3R-MoSe<sub>2</sub> in R3m, rhombohedral, hole carriers by r2SCAN + spin-orbit coupling (remark: The undoped crystal's own electrons and holes change the coefficient by 10 μV/K or more up to 10¹⁸ per cm³ at 900 K, and the second set's often at heavier doping and lower temperature too. Those values hang on the gap, and on giving electrons and holes the same relaxation time. r2SCAN usually makes a gap too narrow. HSE06 gives these bands a gap of 1.37 eV) → maximum S²σ/τ at 300 K 5.5 ×10¹⁰ W/(m K² s), maximum S²σ/τ at 600 K 19 ×10¹⁰ W/(m K² s), maximum S²σ/τ at 900 K 36 ×10¹⁰ W/(m K² s)
Cs2PdBi2 in Cmcm by r2SCAN+rVV10 → mass per unit volume 6.58 g/cc, formation energy with respect to competing phases -38 meV/atom, cohesion energy 2.73 eV atom⁻¹
La2Mg4RuPd in Amm2 by r²SCAN → bulk modulus B<sub>0</sub> 52 GPa
C<sub>24</sub>H<sub>16</sub>CoN<sub>10</sub>Se<sub>2</sub> in P-1, triclinic by r2SCAN+rVV10 → effective density of states for holes at T = 300 K 1.2e+20 cm⁻³, ΔE to next VB (same spin) 0.32 eV, energy offset to the valence-band maximum of the other spin channel 0.32 eV
Ta<sub>5</sub>Mo<sub>4</sub> in P-3m1, trigonal, Ta-site Hf (HfTa) (site 3 of 3), 1 out of 20 by r²SCAN → unit cell dimension a 4.575 angstrom, c 8.382 angstrom, average distance from the impurity site to the 14 nearest atoms 3.011 angstrom, relative variation of the volume per atom 0.523 %
CsNaTlAs in Imm2, orthorhombic by r2SCAN + spin-orbit coupling → bandgap (r2SCAN, SOC included) 0.20 eV
In<sub>0.75</sub>Sc<sub>0.25</sub>NbO<sub>4</sub> in P2/c, monoclinic, random substitutional alloy by r²SCAN → formation energy per atom -2.72 eV atom⁻¹
KInBr<sub>3</sub> in R3, rhombohedral by GGA-PBEsol → conduction-band effective mass 0.40 mₑ